DFT results

HSE06+SOC predicts that hole carriers in KAg2SbS4 (space group #121) has a Seebeck coefficient at 300 K (doping 1e+18 per cm³) of 422 μV/K, a Seebeck coefficient at 300 K (doping 1e+19 per cm³) of 230 μV/K, a Seebeck coefficient at 300 K (doping 1e+20 per cm³) of 79 μV/K and a Seebeck coefficient at 300 K (doping 1e+21 per cm³) of 50 μV/K. r2SCAN+SOC predicts that electrons in Be(OH)2 (space group P212121) has a Seebeck coefficient at 300 K (doping 1e+18 per cm³) of -413 μV/K, a Seebeck coefficient at 300 K (doping 1e+19 per cm³) of -221 μV/K and a Seebeck coefficient at 300 K (doping 1e+20 per cm³) of -73 μV/K. HSE06+SOC gives conduction-band electrons in ordered GaSb0.5P0.5 (space group #115) a Seebeck coefficient at 300 K (doping 1e+18 per cm³) of -257 μV/K, a Seebeck coefficient at 300 K (doping 1e+19 per cm³) of -139 μV/K and a Seebeck coefficient at 300 K (doping 1e+20 per cm³) of -55 μV/K. HSE06+SOC predicts that electrons in In3SiF7 (space group Cm) has a Seebeck coefficient at 300 K (doping 1e+18 per cm³) of -526 μV/K, a Seebeck coefficient at 300 K (doping 1e+19 per cm³) of -329 μV/K, a Seebeck coefficient at 300 K (doping 1e+20 per cm³) of -144 μV/K and a Seebeck coefficient at 300 K (doping 1e+21 per cm³) of -35 μV/K. HSE06+SOC gives hole carriers in Zr2NiRuSb2 (space group #122) a Seebeck coefficient at 300 K (doping 1e+18 per cm³) of 459 μV/K, a Seebeck coefficient at 300 K (doping 1e+19 per cm³) of 272 μV/K, a Seebeck coefficient at 300 K (doping 1e+20 per cm³) of 138 μV/K and a Seebeck coefficient at 300 K (doping 1e+21 per cm³) of 86 μV/K. r2SCAN+SOC predicts that hole carriers in CaZrGeO5 (space group #2) has a Seebeck coefficient at 300 K (doping 1e+18 per cm³) of 740 μV/K, a Seebeck coefficient at 300 K (doping 1e+19 per cm³) of 542 μV/K, a Seebeck coefficient at 300 K (doping 1e+20 per cm³) of 344 μV/K and a Seebeck coefficient at 300 K (doping 1e+21 per cm³) of 144 μV/K. HSE06+SOC gives conduction-band electrons in BaMg2O3 (space group #71) a Seebeck coefficient at 300 K (doping 1e+18 per cm³) of -423 μV/K, a Seebeck coefficient at 300 K (doping 1e+19 per cm³) of -231 μV/K, a Seebeck coefficient at 300 K (doping 1e+20 per cm³) of -81 μV/K and a Seebeck coefficient at 300 K (doping 1e+21 per cm³) of -27 μV/K. HSE06+SOC predicts that conduction-band electrons in Y2ScIn3Te6 (space group #12) has a Seebeck coefficient at 300 K (doping 1e+18 per cm³) of -11 μV/K, a Seebeck coefficient at 300 K (doping 1e+19 per cm³) of -97 μV/K, a Seebeck coefficient at 300 K (doping 1e+20 per cm³) of -186 μV/K and a Seebeck coefficient at 300 K (doping 1e+21 per cm³) of -51 μV/K.